DFT results

- tetragonal K4MnO14V4Zn (#81): Slack's formula on r2SCAN+U's elastic constants phonon thermal conductivity at T = 300 K (Slack model) 0.9 W/m-K
- LuFe4P2 (P42/mnm), (211) surface: DFT-r2SCAN work function 4.2 eV